Computed values

r²SCAN predicts that orthorhombic nickel indium arsenide (Ni3InAs) [Pbcm, No. 57] has a states at the Fermi level per eV per atom of its element (Ni 3d) of 0.55, a states at the Fermi level per eV per atom of its element (In 5s) of 0.048, a states at the Fermi level per eV per atom of its element (In 5p) of 0.26, a states at the Fermi level per eV per atom of its element (As 4s) of 0.047 and a states at the Fermi level per eV per atom of its element (As 4p) of 0.31.